Calculated properties

With r2SCAN+rVV10, we obtain for rhombohedral La₈SnSb₃Te₄ in R3̄m a band centre from the Fermi level (filled shells, Sn 5p) of -1.37 eV, an electrons per atom (filled shells, Sb 5s) of 1.5, a band centre from the Fermi level (filled shells, Sb 5s) of -9.23 eV, an electrons per atom (filled shells, Sb 5p) of 3.7, a band centre from the Fermi level (filled shells, Sb 5p) of -2.37 eV and an electrons per atom (filled shells, Te 5s) of 1.6.

Calculations on a vacancy on the nitrogen sublattice in orthorhombic Ba₅Si₂N₆ in P2₁2₁2₁ (4a site (0.16, 0.74, 0.71), in equilibrium with the host's decomposition products) with r2SCAN with HSE06 band edges (remark: further charges may be stable) yield a formation energy with Fermi level at valence band top (charge +3) of -1.61 eV, a formation energy with Fermi level at valence band top (charge +2) of -0.72 eV and a formation energy with Fermi level at valence band top (charge +1) of 0.49 eV.

Calculations on tetragonal Cu₂HgGeS₄(110)/orthorhombic Ca₂Ge(011) with r2SCAN+rVV10 with HSE06 band edges yield a valence offset (film less substrate) of -0.789 eV and a conduction offset (film less substrate) of -0.401 eV.

With r²SCAN, we obtain for PdGe2 in Fm-3m a nearest neighbours (Pd–Ge) of 2.60 Å.

Calculations on Sc3Pd2In in P4/mmm with r²SCAN yield a colour CIELAB (L*) of 74, a colour CIELAB (a*) of 0.00, a colour CIELAB (b*) of 17 and a colour CIELAB (C*) of 17.

With r²SCAN, we obtain for trigonal BaRuO₃ (barium ruthenate) in P3m1 a hole mass (in the ab plane) of 9.1 m_e and a hole mass (along c) of 2.0 m_e.

Calculations on La substituting for Y in YMnNi4 in F-43m (1 in 4) with HSE yield a density of states within about 0.4 eV of the Fermi level of 0.404 states/eV per atom, a spin polarisation near the Fermi level of -37.35 %, a net spin moment of the cell of 23.79 μB and a largest spin moment on one atom of 4.414 μB.

With r2SCAN + SOC, we obtain for electrons in SrMg2WN4 in Pmn21 a Seebeck coefficient at 300 K (doping 1e+18 per cm³) of -494 μV/K, a Seebeck coefficient at 300 K (doping 1e+19 per cm³) of -298 μV/K, a Seebeck coefficient at 300 K (doping 1e+20 per cm³) of -121 μV/K and a Seebeck coefficient at 300 K (doping 1e+21 per cm³) of -25 μV/K.

With r2SCAN + SOC, we obtain for conduction-band electrons in orthorhombic Sr₂ScInS₅ in Cmc2₁ a Seebeck coefficient at 900 K (doping 1e+18 per cm³) of -612 μV/K, a Seebeck coefficient at 900 K (doping 1e+19 per cm³) of -414 μV/K, a Seebeck coefficient at 900 K (doping 1e+20 per cm³) of -223 μV/K and a Seebeck coefficient at 900 K (doping 1e+21 per cm³) of -67 μV/K.

With r2SCAN+rVV10, we obtain for trigonal TiSn₃S₇Te in P3m1 (+1.2% uniaxial strain parallel to [112̄0]) a volume of 23.4 Å³ per atom.

Calculations on tetragonal Ir₂PtCu in P4/mmm with GGA-PBEsol yield an energy of formation of 0.17 eV per atom.

Calculations on monoclinic Ba₃PbO₄ in C2/m with r²SCAN yield a mean Bader charge (Ba) of 1.51 e, a mean Bader charge (Pb) of 1.07 e and a mean Bader charge (O) of -1.40 e.

Calculations on Sc3HfIrPt3BiSb3 in R3m with GGA-PBEsol yield a bulk modulus of 129 GPa.

Calculations on rhombohedral Co₂Fe₃W(PO₄)₆ in R3 with r2SCAN+U yield a bulk modulus of 144 GPa.

With HSE, we obtain for tetragonal Cu₂CrSiS₄ in I4̄2m a computed band gap of 1.48 eV.

Calculations on C16H12N2O2 in P-1 with r2SCAN+rVV10 yield a bulk modulus of 16 GPa.

With r²SCAN, we obtain for orthorhombic TiMoNi₆ in Pmm2 a quadrupole coupling size (Mo) of 1.57 MHz and a highest NQR line (Mo) of 0.463 MHz.

Calculations on monoclinic C₇H₆AgClO₃ in C2/c with r2SCAN+rVV10 yield a mean Bader basin volume (Ag) of 22.5 Å³, a mean Bader basin volume (H) of 4.6 Å³, a mean Bader basin volume (C) of 9.8 Å³, a mean Bader basin volume (O) of 15.4 Å³ and a mean Bader basin volume (Cl) of 29.1 Å³.

With MACE-MPA-0 (machine-learned potential), we obtain for Mg2TiCd in P4/mmm (remark: not the ground state) a lowest optical phonon at the zone centre (negative if imaginary) of 130.0 cm⁻¹.

Calculations on tetragonal Tm₂SnTe in I4₁/amd with HSE yield a volume of 28.6 Å³ per atom.

With r²SCAN, we obtain for tetragonal Fe₄RhPd₄ in I4/mmm a reflectance (450 nm) of 65 %, a reflectance (550 nm) of 65 %, a reflectance (633 nm) of 65 % and a reflectance (650 nm) of 64 %.

With r²SCAN, we obtain for Y2ZnAl3 in Fmmm a field gradient Vzz (Zn) of 5.02 ×10²¹ V/m², a field gradient's asymmetry (Zn) of 0.03, a quadrupole coupling size (Zn) of 14.8 MHz and a highest NQR line (Zn) of 4.44 MHz.

Calculations on orthorhombic ZrSbF₇ in Cmme with r2SCAN+rVV10 yield a net moment of 0.00 μB per atom.

With r²SCAN, we obtain for the (001) surface of LaYMn4Ge4 in P4/mmm (ending in half a plane of La over Ge) a tensile surface stress averaged over directions of 0.9 N/m.

Calculations on tetragonal MnSnF₄ in I4₁md with r2SCAN+U shifted to the HSE06 gap yield a refractive index at 589 nm (across c) of 1.76 and a refractive index at 589 nm (along c) of 1.77.

With BEEF-vdW, we obtain for orthorhombic IrRh₂Co₄ in Imm2 a density of states within about 0.4 eV of the Fermi level of 1.323 states/eV per atom, a spin polarisation near the Fermi level of -23.98 % and a largest spin moment on one atom of 1.743 μB.

With r2SCAN with HSE06 band edges, we obtain for a lithium atom occupying a magnesium lattice site in orthorhombic Mg₂SnGeN₄ in Pmn2₁ (in equilibrium with the host's decomposition products) (remark: further charges may be stable) a formation energy with Fermi level at valence band top (charge +1) of 2.55 eV, a formation energy with Fermi level at valence band top (charge 0) of 2.18 eV and a formation energy with Fermi level at valence band top (charge -1) of 3.22 eV.

With r2SCAN with HSE06 band edges, we obtain for an yttrium-on-lithium antisite defect in monoclinic KLiYF₅ (KLYF) in P2₁/c a unpaired electrons (charge +2) of 0.00, a unpaired electrons (charge +1) of 1, a unpaired electrons (charge 0) of 0.00, a unpaired electrons (charge -1) of 1 and a unpaired electrons (charge -2) of 0.00.

Calculations on tetragonal MnNi₆As in P4/mmm with r²SCAN yield a unscreened plasma energy of free electrons of 4.19 eV, a least unscreened plasma energy over polarisations of 4.14 eV, a lowest plasmon of 17.20 eV, a plasmonic quality −ε1/ε2 at 633 nm of 0.19, a sunlight absorbed by an opaque piece of 36 % and a daylight through a 10 nm film of 17 %.

With LDA (VWN), we obtain for tetragonal Sr₂Ca₂AsBiO in I4mm (biaxially strained by -3% in the (110) plane) a computed smallest direct gap of 0.774 eV.

Calculations on orthorhombic Sc₂Ga₂Al in Fdd2 with r²SCAN yield an interband ε2 (0.5 eV) of 89, an interband ε2 (0.75 eV) of 49, an interband ε2 (1 eV) of 33, an interband ε2 (1.25 eV) of 33, an interband ε2 (1.5 eV) of 27 and an interband ε2 (2 eV) of 16.

Calculations on tetragonal Ta₂CrFe in P4/mmm with r²SCAN (remark: metallic, and in good metals electrons carry most of the heat) yield a bulk over shear modulus of 2.42, a longitudinal sound speed of 5.09 km/s, a transverse sound speed of 2.63 km/s, a mean sound speed of 2.94 km/s, a Debye temperature of 361 K and a minimum lattice thermal conductivity of 0.98 W/(m K).